First-principles data

PdGeTe₄ (space group P2/m, no. 10) by rVV10 (remark: doubtful: it relaxed to a cell whose proportions differ from the given one's by over 8%) -> volume 28 Å^3/atom